First-principles data

Crystal  Symmetry  Method  Result
Y3Co2Ga9  No. 71  DFT-r2SCAN  states at the Fermi level per eV per atom of its element (Y 4d) 0.25; states at the Fermi level per eV per atom of its element (Co 3d) 0.42; states at the Fermi level per eV per atom of its element (Ga 4s) 0.014; states at the Fermi level per eV per atom of its element (Ga 4p) 0.094
LaYAlSi  No. 38  DFT-r2SCAN  states at the Fermi level per eV per atom of its element (La 5d) 0.72; states at the Fermi level per eV per atom of its element (La 4f) 0.057; states at the Fermi level per eV per atom of its element (Y 4d) 0.76; states at the Fermi level per eV per atom of its element (Al 3p) 0.24; states at the Fermi level per eV per atom of its element (Si 3p) 0.11
Ca8AgGa2  No. 12  DFT-r2SCAN  states at the Fermi level per eV per atom of its element (Ca 3d) 0.44; states at the Fermi level per eV per atom of its element (Ag 4d) 0.021; states at the Fermi level per eV per atom of its element (Ga 4s) 0.010; states at the Fermi level per eV per atom of its element (Ga 4p) 0.59
La6SiP2Te3  C2/m  r²SCAN+rVV10  states at the Fermi level per eV per atom of its element (La 5d) 0.60; states at the Fermi level per eV per atom of its element (La 4f) 0.074; states at the Fermi level per eV per atom of its element (Si 3p) 0.14; states at the Fermi level per eV per atom of its element (P 3p) 0.054; states at the Fermi level per eV per atom of its element (Te 5s) 0.002; states at the Fermi level per eV per atom of its element (Te 5p) 0.073
La2YSn7  No. 65  DFT-r2SCAN  states at the Fermi level per eV per atom of its element (La 5d) 0.48; states at the Fermi level per eV per atom of its element (La 4f) 0.063; states at the Fermi level per eV per atom of its element (Y 4d) 0.46; states at the Fermi level per eV per atom of its element (Sn 5s) 0.036; states at the Fermi level per eV per atom of its element (Sn 5p) 0.28
Ta4NbMo3  Pmmm  DFT-r2SCAN  states at the Fermi level per eV per atom of its element (Ta 5d) 0.65; states at the Fermi level per eV per atom of its element (Nb 4d) 1.34; states at the Fermi level per eV per atom of its element (Mo 4d) 0.80
Rh2IrPt9  No. 123  DFT-r2SCAN  states at the Fermi level per eV per atom of its element (Rh 4d) 2.14; states at the Fermi level per eV per atom of its element (Ir 5d) 1.94; states at the Fermi level per eV per atom of its element (Pt 5d) 1.47
La2Cu2AsO2S  No. 99  DFT-r2SCAN  states at the Fermi level per eV per atom of its element (S 3p) 0.15